Computed values

PET-OMAD-S (machine-learned potential) run on Cu3Au2Sn [C2/m], -2% biaxial strain in the (010) plane finished: volume = 15 Å3/atom
r²SCAN+rVV10 run on hexagonal Mn4AlC2As [P-6m2, #187], spins ferromagnetic finished: volume = 11 Å3/atom
r²SCAN+U run on monoclinic Ca2CuRuO6 [P21/c, #14] finished: volume = 11 Å3/atom
r²SCAN run on trigonal Hf5Al6C9 [P-3m1, #164] finished: volume = 12 Å3/atom